First-principles data

1. SrInBr2Cl (P2_1/m): r²SCAN+rVV10 electron mass (along a) 0.50 m_e, electron mass (along b) 1.9 m_e, electron mass (normal to the ab plane) 16 m_e